We ran r²SCAN on β-BiFeO3 in Pnma and found that its volumetric mass density is 8.70 g/cm³, its energy relative to the most stable decomposition products is 31 meV atom⁻¹ and its E_coh is 4.55 eV/atom. In the lab, BiFeO3 (R3c) shows a density of 8.38 g/cm³ (bulk).